{"formula": "Hf1 N1 Ta1", "sg": "Pmn2₁", "case": "at the lattice parameters of HfZrN", "xc": "SOGGA", "mean density of states in a window of roughly ±0.2 eV centred on E_F [states/eV per atom]": 0.476}
{"formula": "Cd1 Co1 Rh1 Ti1", "sg": "F4̄3m", "xc": "revTPSS", "mean density of states in a window of roughly ±0.2 eV centred on E_F [states/eV per atom]": 0.283, "avg. Fermi velocity v_F [10⁵ m/s]": 3.349}
{"formula": "Ni3Al", "sg": "I4/mmm", "xc": "PBEsol", "mean density of states in a window of roughly ±0.2 eV centred on E_F [states/eV per atom]": 1.265, "avg. Fermi velocity v_F [10⁵ m/s]": 1.840, "free-carrier plasma energy averaged over all directions [eV]": 4.282, "unscreened plasma energy in the basal plane [eV]": 3.775, "c-axis unscreened plasma energy [eV]": 5.149, "(ρλ)_avg over directions [10⁻¹⁶ Ω m²]": 8.319}
{"formula": "Rh1 Y3 Zn2", "sg": "P4/mmm", "xc": "r²SCAN", "remark": "doubtful", "mean density of states in a window of roughly ±0.2 eV centred on E_F [states/eV per atom]": 0.676}
{"formula": "As1 S1 Sn2", "sg": "R3̄m", "case": "under uniaxial strain of -2.4% in the [112̄0] direction", "xc": "HISS", "mean density of states in a window of roughly ±0.2 eV centred on E_F [states/eV per atom]": 0.381, "avg. Fermi velocity v_F [10⁵ m/s]": 7.976, "uniaxial stress σ (positive in tension) [GPa]": -1.177}
{"formula": "Cu1 Fe4 Sc5", "sg": "P4/mmm", "xc": "HSEsol", "mean density of states in a window of roughly ±0.2 eV centred on E_F [states/eV per atom]": 0.429, "spin polarisation of the electronic states near the Fermi level [%]": -10.30, "largest single-site spin moment (m_max) [μB]": 2.772}
{"formula": "Nb7 V1", "sg": "P4/mmm", "xc": "OFR2", "mean density of states in a window of roughly ±0.2 eV centred on E_F [states/eV per atom]": 1.577}
{"formula": "Al2 La3", "sg": "Immm", "xc": "LAK", "mean density of states in a window of roughly ±0.2 eV centred on E_F [states/eV per atom]": 0.631}
{"formula": "Cd1 La1 Pd1", "sg": "P6̄2m", "case": "(101̄0) surface, film 13.2 angstroms in thickness", "xc": "r²SCAN", "mean density of states in a window of roughly ±0.2 eV centred on E_F [states/eV per atom]": 0.781}
{"formula": "Ag6 Al1", "case": "(101)-oriented slab, t_film ≈ 9 Å, surface ∥ parent {771}_cubic, outermost Ag → Cu", "xc": "HSE06", "remark": "doubtful", "mean density of states in a window of roughly ±0.2 eV centred on E_F [states/eV per atom]": 0.244}
{"formula": "Ge1 Pt4 Si1", "sg": "P4/mmm", "xc": "WC", "mean density of states in a window of roughly ±0.2 eV centred on E_F [states/eV per atom]": 0.265}
{"formula": "Mn2 S3 Se3 V2", "sg": "Pm", "case": "at the lattice parameters of Co₂V₂Se₃S₃", "xc": "PBEsol", "mean density of states in a window of roughly ±0.2 eV centred on E_F [states/eV per atom]": 0.740, "spin polarisation of the electronic states near the Fermi level [%]": -13.63, "largest single-site spin moment (m_max) [μB]": 2.400}
{"formula": "As2 Co1 Cu1 Pd2", "sg": "P4̄m2", "xc": "AM05", "mean density of states in a window of roughly ±0.2 eV centred on E_F [states/eV per atom]": 0.756, "spin polarisation of the electronic states near the Fermi level [%]": 10.83, "largest single-site spin moment (m_max) [μB]": 0.446}
{"formula": "dicobalt carbide (Co₂C)", "sg": "Pnnm", "xc": "rMS-RPBEl", "mean density of states in a window of roughly ±0.2 eV centred on E_F [states/eV per atom]": 0.903}
{"formula": "Ru2 Si2 Sr1 Y1", "sg": "P4mm", "xc": "HSE06", "mean density of states in a window of roughly ±0.2 eV centred on E_F [states/eV per atom]": 0.508}
{"formula": "Ga1 Ge3 Ti2", "sg": "Amm2", "case": "(110) surface, film 7.7 angstroms in thickness", "xc": "OFR2", "mean density of states in a window of roughly ±0.2 eV centred on E_F [states/eV per atom]": 0.530}
{"formula": "Ag4 Cu1", "sg": "P4/mmm", "xc": "LDA", "mean density of states in a window of roughly ±0.2 eV centred on E_F [states/eV per atom]": 0.284}
{"formula": "Ge1 Mn2 V1", "sg": "P4/mmm", "case": "(100) biaxial strain, ε = +1.2%", "xc": "PBEsol", "mean density of states in a window of roughly ±0.2 eV centred on E_F [states/eV per atom]": 0.737, "avg. Fermi velocity v_F [10⁵ m/s]": 2.266, "spin polarisation of the electronic states near the Fermi level [%]": -76.29, "largest single-site spin moment (m_max) [μB]": 0.718, "energy difference ΔE with respect to the unstrained lattice [meV per atom]": 4.096, "avg. in-plane stress (+ = tension) [GPa]": 4.688}
{"formula": "cubic perovskite SrTaO3", "sg": "Pm-3m", "case": "+4.5% biaxial strain in the (110) plane, other dimensions held", "xc": "AM05", "mean density of states in a window of roughly ±0.2 eV centred on E_F [states/eV per atom]": 0.257, "energy difference ΔE with respect to the unstrained lattice [meV per atom]": 62.56, "avg. in-plane stress (+ = tension) [GPa]": 15.75}
{"formula": "Cr5 Sn2 V1", "sg": "P4̄m2", "case": "at the lattice parameters of VMo₅Sn₂", "xc": "r²SCAN", "remark": "doubtful", "mean density of states in a window of roughly ±0.2 eV centred on E_F [states/eV per atom]": 0.671, "spin polarisation of the electronic states near the Fermi level [%]": -6.82, "largest single-site spin moment (m_max) [μB]": 3.218}
{"formula": "PtAg3Cu4", "sg": "Pmm2", "case": "+1.5% biaxial strain in the (010) plane", "xc": "r²SCAN", "mean density of states in a window of roughly ±0.2 eV centred on E_F [states/eV per atom]": 0.231, "energy difference ΔE with respect to the unstrained lattice [meV per atom]": 2.458, "avg. in-plane stress (+ = tension) [GPa]": 1.639}
{"formula": "Ga1 In1 Te1", "sg": "P3m1", "case": "under uniaxial strain of -1% in the [0001] direction", "xc": "LDA", "mean density of states in a window of roughly ±0.2 eV centred on E_F [states/eV per atom]": 0.317, "avg. Fermi velocity v_F [10⁵ m/s]": 7.680, "energy difference ΔE with respect to the unstrained lattice [meV per atom]": 0.189, "uniaxial stress σ (positive in tension) [GPa]": -0.243}
{"formula": "Mn1 Sn1", "sg": "C2/m", "xc": "r²SCAN", "mean density of states in a window of roughly ±0.2 eV centred on E_F [states/eV per atom]": 0.644, "spin polarisation of the electronic states near the Fermi level [%]": -41.03, "Voigt–Reuss–Hill shear modulus [GPa]": 39.48, "VRH Young's modulus [GPa]": 93.81, "largest single-site spin moment (m_max) [μB]": 3.780, "ν_VRH": 0.188}
{"formula": "Mg1 Zn2 Zr1", "sg": "Fm3̄m", "case": "(110) surface, film 20.7 angstroms in thickness", "xc": "AM05", "mean density of states in a window of roughly ±0.2 eV centred on E_F [states/eV per atom]": 0.420}